Simulation summary

Q: What does DFT-r2SCAN give for LaIrPdSn2 (P21/m)?
A: The Drude plasma energy ħΩ_p is 4.17 eV, the square root of the mean-square Fermi velocity is 5.22 ×10⁵ m/s, the electrical resistivity times electron MFP is 15.4 ×10⁻¹⁶ Ω m², the minimum unscreened plasma frequency is 2.80 eV, the maximum Drude plasma frequency is 4.77 eV and the ρλ along the most favorable axis is 11.9 ×10⁻¹⁶ Ω m².